* tetragonal Sc$_{12}$ZnIn$_{3}$ [#123]: r2SCAN net magnetic moment 6.7 μB per formula unit
* orthorhombic MgGaAlO$_{4}$ [#74]: r2SCAN net magnetic moment 0.00 μB per formula unit
* rhombohedral KSnSb [#166]: r2SCAN+rVV10 net magnetic moment 0.00 μB per formula unit
* cubic Ba$_{2}$CaTeO$_{6}$ [#225]: r2SCAN net magnetic moment 0.00 μB per formula unit
* tetragonal CuNi$_{2}$Co$_{3}$ [#123]: r2SCAN+rVV10 net magnetic moment 6.96 μB per formula unit
* rhombohedral Cu$_{2}$Au$_{4}$O$_{3}$ [#166]: r2SCAN net magnetic moment 0.00 μB per formula unit
* tetragonal TiCo$_{4}$Ga$_{3}$ [#139]: r2SCAN net magnetic moment 0.00 μB per formula unit
* L10 iron platinum: LDA net magnetic moment 3.06 μB per formula unit
* cubic manganese aluminum [#221]: PW91 (remark: not the ground state) net magnetic moment 0.00 μB per formula unit
* milotaite (PdSbSe): r2SCAN net magnetic moment 0.00 μB per formula unit
* trigonal PdNi$_{2}$ [#164]: PBEsol net magnetic moment 1.65 μB per formula unit
* orthorhombic YFe$_{2}$Al [#51]: r2SCAN (remark: the magnetic order is undecided) net magnetic moment 4.22 μB per formula unit
* trigonal Zn$_{2}$ZrS$_{4}$ [#162]: r2SCAN+rVV10 net magnetic moment 0.00 μB per formula unit
* CaCoSb2 [P4/nmm]: r2SCAN+rVV10 (remark: another spin order may be lower) net magnetic moment 1.00 μB per formula unit
* CaCl2 [R-3m]: r2SCAN net magnetic moment 0.00 μB per formula unit
* Sc4RhTe [Pnma]: r2SCAN+rVV10 net magnetic moment 0.00 μB per formula unit
* Ni3Fe [P63/mmc]: HSE06 net magnetic moment 6.00 μB per formula unit
* trigonal barium metaantimonate [#162]: PBE0 net magnetic moment 0.00 μB per formula unit
* orthorhombic Ba$_{5}$In$_{4}$Sb$_{6}$ [#59]: r2SCAN+rVV10 net magnetic moment 0.00 μB per formula unit
* brown phase BaNd$_{2}$CuO$_{5}$: r2SCAN0 (remark: 4f moments left out) net magnetic moment 1.00 μB per formula unit
* O1-cobalt(IV) oxide: r2SCAN+U net magnetic moment 0.00 μB per formula unit
* orthorhombic Ti$_{2}$VB$_{3}$ [#63]: r2SCAN net magnetic moment 0.00 μB per formula unit
* monoclinic KCu$_{3}$WS$_{4}$ [#4]: r2SCANh net magnetic moment 0.00 μB per formula unit
* monoclinic NaBi$_{2}$VO$_{6}$ [#4]: r2SCAN net magnetic moment 0.00 μB per formula unit
* rhombohedral Mn$_{3}$SbO$_{4}$F$_{3}$ [#146]: r2SCAN net magnetic moment 0.00 μB per formula unit
* Ta2Pd9Ag [I4/mmm]: r2SCAN net magnetic moment 0.00 μB per formula unit
* orthorhombic YNiB$_{2}$ [#63]: r2SCAN net magnetic moment 0.00 μB per formula unit
* monoclinic HfTi$_{2}$O$_{5}$ [#14]: r2SCAN+U net magnetic moment 0.00 μB per formula unit
* orthorhombic Cu$_{2}$FeS$_{3}$ [#62]: r2SCAN net magnetic moment 0.00 μB per formula unit
* orthorhombic CaMoO$_{3}$: HSE06 net magnetic moment 0.00 μB per formula unit
* hexagonal Ti$_{2}$Mo$_{2}$CN$_{3}$ [#194]: r2SCAN net magnetic moment 0.00 μB per formula unit
* tetragonal CuGa$_{3}$As$_{2}$Te$_{2}$ [#115]: r2SCAN+rVV10 net magnetic moment 0.00 μB per formula unit